formula, space group, functional, remark, result
orthorhombic ZnFe5O8, Pmma, r²SCAN+U, -, total magnetic moment 16.00 μB/formula unit
hexagonal TbPtSn, P-62m, PBEsol, 4f moments left out, magnetic moment per formula unit 0.00 μB
orthorhombic BaAlO(BO3), Cccm, r²SCAN, -, total magnetic moment 0.00 μB/formula unit
3R-NbS2, R3m, r²SCAN+rVV10, -, total spin moment 0.00 μB per formula unit
tetragonal LiAlTe2, I-42d, r²SCAN+rVV10, -, net magnetic moment 0.00 μB/formula unit
tetragonal Cd2SiTe4, I-42m, r²SCAN+rVV10, -, total spin moment 0.00 μB/formula unit
tetragonal Fe2Co2Au3, I4mm, PBE, another spin order may be lower, magnetic moment 9.20 μB per formula unit
tetragonal HfZrMnRu, P4mm, r²SCAN, -, total spin moment 1.9 μB per formula unit
SrW4Ge, P21/m, r²SCAN, -, net magnetic moment 0.00 μB per formula unit
MgZrRh2, Fm-3m, r²SCAN, -, total magnetic moment 0.00 μB/formula unit
cubic MoMnIrSi, F-43m, r²SCAN, doubtful, magnetic moment per formula unit 2.07 μB
NaCrVF6, P-31c, PBE, -, magnetic moment 6.00 μB/formula unit
tetragonal Cu2MgSiTe4, I-42m, HSE06, -, net moment per formula unit 0.00 μB
cubic LiCrO2, Fd-3m, r²SCAN, -, net magnetic moment 0.00 μB per formula unit
trigonal NaEuPO4, P-3m1, r²SCAN, the magnetic order is undecided, total moment μ_tot 7.0 μB per formula unit
GdAl2, Fd-3m, r²SCAN, -, total spin moment per formula unit 7.55 μB
D022 MoNi3, I4/mmm, r²SCAN, -, magnetic moment 0.00 μB per formula unit
RhPdAg4, Pmmm, PBEsol, another spin order may be lower, net moment per formula unit 0.57 μB
monoclinic ScInSb2, P2/m, r²SCAN+rVV10, -, total spin moment 0.00 μB/formula unit
orthorhombic Sc2ZrN3, Immm, r²SCAN, -, total spin moment 0.00 μB/formula unit
D03-ordered Fe3Al, -, PBEsol, -, total spin moment per formula unit 5.83 μB
orthorhombic MnAsSiO, Pmma, r²SCAN, not the ground state; doubtful: it relaxed to a cell whose proportions differ from the given one's by over 8%, total magnetic moment 4.25 μB per formula unit
tetragonal LaAl3SiC4, I4/m, r²SCAN, -, magnetic moment 0.00 μB per formula unit
Li4H, R-3m, r²SCAN, -, total spin moment 0.00 μB/formula unit